DFT-r2SCAN run on orthorhombic Cu2NiRh in Pmm2 (remark: another spin order may be lower) finished: net moment = 1.47 μB/formula unit